Calculated properties

Calculations on a self-trapped hole (STH) in GaCdAsS (R3m) with DFT-r2SCAN (remark: no self-trapped carrier was found) yield a trapping energy of 0.00 eV. With DFT-HSE06, we obtain for PdKCsCl4 (Pmmm) a formation energy from the elements of -1.57 eV/atom. Calculations on Sc migration by the vacancy mechanism in Al2O3 (C2/m) (θ-phase, on Al's site, paired with a vacancy of Al, charge -3) with DFT-HSE06 yield a migration barrier Em in the [0 1 0] direction of 2.53 eV and a highest TS energy among impurity hops of 1.83 eV. Calculations on Nb4PdCo2Se12 (C2/m) with r2SCAN+rVV10 yield an average QTAIM charge of Co of 0.25 e, an average QTAIM charge of Pd of 0.10 e, an average QTAIM charge of Nb of 1.62 e and an average QTAIM charge of Se of -0.59 e. Calculations on AuLiSe (Fddd) with DFT-r2SCAN yield an electron m* (∥ a) of 0.22 m0, a conduction-band effective mass along c of 0.23 m0 and an effective electron mass in the b direction of 0.45 m0. With r2SCAN+U, we obtain for Sr2CuP2O8 (C2/m) a formation energy from the elements of -2.78 eV/atom. Calculations on Ca4BiSbS (I4mm) with r2SCAN+SOC (remark: The undoped crystal's own electrons and holes change the coefficient by 10 μV/K or more up to 10¹⁸ per cm³ at 900 K, and the second set's often at heavier doping and lower temperature too. Those values hang on the gap, and on giving electrons and holes the same relaxation time. r2SCAN usually makes a gap too narrow) yield an intrinsic a-axis conductivity normalised by the relaxation time τ at 600 K of 0.0010 ×10¹⁸ per Ω m s, an intrinsic a-axis conductivity normalised by the relaxation time τ at 900 K of 0.031 ×10¹⁸ per Ω m s, an intrinsic σ/τ along c at 600 K of 0.00094 ×10¹⁸ per Ω m s and an intrinsic σ/τ along c at 900 K of 0.025 ×10¹⁸ per Ω m s. With DFT-r2SCAN, we obtain for RhRuHfSc (P4mm) a Bader volume averaged over Sc sites of 10.1 Å3, a Bader volume averaged over Hf sites of 12.8 Å3, a Bader volume averaged over Ru sites of 22.0 Å3 and a Bader volume averaged over Rh sites of 22.1 Å3. With r2SCAN+U, we obtain for SrMo3O14P2 (P21/m) a root-mean-square displacement of strontium atoms along a at 298 K of 0.089 angstrom, an rms displacement of Sr along the b axis at 298 K of 0.124 angstrom, a Sr c-axis RMS displacement at 298 K of 0.086 angstrom, a root-mean-square displacement of molybdenum atoms along a at 298 K of 0.076 angstrom, an rms displacement of Mo along the b axis at 298 K of 0.074 angstrom and a Mo c-axis RMS displacement at 298 K of 0.071 angstrom. Calculations on Fm-3m TiN(100) deposited on P-3m1 MgO2H2(0001) with r2SCAN+rVV10 yield a shortest film–substrate distance of 1.84 angstrom and an interfacial dipole shift of 1.48 eV. With DFT-r2SCAN, we obtain for Pd6Ag5Bi (Immm) a Bader volume averaged over Pd sites of 16.9 Å3, a Bader volume averaged over Ag sites of 16.1 Å3 and a Bader volume averaged over Bi sites of 18.5 Å3. Calculations on RhNi2Ti2 (P4/mbm) with DFT-r2SCAN yield a formation energy from the elements of -0.50 eV/atom.